- Rb2Pt2Sn (Immm): PBE volume of the unit cell 297.6 Å³, number of atoms in the cell 10
- CdAlSbSe (R3m): HSE06+D3 volume of the unit cell (hexagonal axes, 12 atoms) 333.0 Å³
- YZr6N8 (Fm-3m): r2SCAN volume of the unit cell 770.4 Å³, number of formula units Z 4, volume per atom 12.84 Å³
- Co3Si2O5(OH)4 (P31m): r²SCAN+U+rVV10 volume of the unit cell 178.4 Å³, number of formula units Z 1
- POCl3 (Pnma): r²SCAN+D4 volume of the unit cell 514.2 Å³, number of formula units Z 4
- rock-salt sodium fluoride: PBE volume of the unit cell 103.5 Å³, number of formula units Z 4, volume per atom 12.94 Å³
- In3Ga (Fm-3m): PBEsol volume of the unit cell 382.0 Å³, number of formula units Z 4, volume per atom 23.88 Å³
- Zr3Mo3N4 (R32): HSE06 volume of the unit cell (hexagonal axes, 30 atoms) 374.3 Å³
- Rb2K4O (P21/m): r2SCAN volume of the unit cell 1733 Å³, number of atoms in the cell 28
- PbAs4Te7 (P-3m1): r²SCAN+rVV10 volume of the unit cell 348.2 Å³, number of atoms in the cell 12
- Al2TiS4 (Pmmn): r²SCAN+rVV10 volume of the unit cell 1006 Å³, number of atoms in the cell 56
- SnSSe (P-6m2): r²SCAN+rVV10 (remark: doubtful: it relaxed to a cell whose proportions differ from the given one's by over 8%) volume of the unit cell (Z = 2) 145.7 Å³
- Pd2Pt2Ni7 (C2/m): EAM (force field) volume of the unit cell 268.3 Å³, number of atoms in the cell 22
- Sr4Br3Cl5 (Pm): PET-OMAD-S+D3(BJ) (machine-learned potential) volume of the unit cell 353.2 Å³, number of formula units Z 1
- BaSrSi (F-43m): r2SCAN volume of the unit cell (Z = 4) 481.6 Å³, volume per atom 40.13 Å³
- VNi2P2 (R-3m): r2SCAN volume of the unit cell (hexagonal axes) 182.7 Å³, number of formula units Z 3
- zinc tin phosphide (P-42c): r2SCAN volume of the unit cell (Z = 4) 361.4 Å³
- magnesium hafnate (P4mm): MACE-MPA-0+D3(BJ) (machine-learned potential) volume of the unit cell 69.38 Å³, number of formula units Z 1, volume per atom 13.88 Å³
- Zn2SnTeSe3 (Cm): PBEsol volume of the unit cell 369.3 Å³, number of atoms in the cell 14
- Ga2SiS5 (R-3m): r²SCAN+rVV10 volume of the unit cell (hexagonal axes) 486.0 Å³, number of atoms in the cell 24, volume per atom 20.25 Å³
- Ni4B3 (C2/c): PBE volume of the unit cell 239.4 Å³, number of formula units Z 4
- BaSrIn4O8 (P-31m): r²SCAN+D3(BJ)-ATM volume of the unit cell 244.3 Å³, number of atoms in the cell 14
- W2Ge (Ibam): PET-OMat-S (machine-learned potential) volume of the unit cell 187.3 Å³, number of formula units Z 4
- Pb3(XeF2)11(PF6)6 (C2/m): r²SCAN+rVV10 volume of the unit cell 2530 Å³, number of atoms in the cell 156
- spinel Cu2GeO4 (I41/amd): r²SCAN+U volume of the unit cell (28 atoms) 297.9 Å³, volume per atom 10.64 Å³
- Cs2Na2Mg4AsP3 (I4mm): PBEsol volume of the unit cell 646.4 Å³, number of formula units Z 2
- siderite (ferrous carbonate): SevenNet-0 (machine-learned potential) volume of the unit cell (hexagonal axes, Z = 6) 306.0 Å³
- CaSi7As2 (P-4m2): r2SCAN volume of the unit cell (10 atoms) 210.7 Å³
- GeSn4S2Te3 (I4/mmm): HSEsol volume of the unit cell 542.1 Å³, number of formula units Z 2, volume per atom 27.10 Å³
- Pd2Pt (Immm): PBEsol volume of the unit cell (Z = 2) 88.08 Å³
- V2BrCl3 (R-3m): r2SCAN volume of the unit cell (hexagonal axes, 36 atoms) 828.4 Å³
- GeNiSi (F-43m): PBE volume of the unit cell (Z = 4) 178.3 Å³, volume per atom 14.86 Å³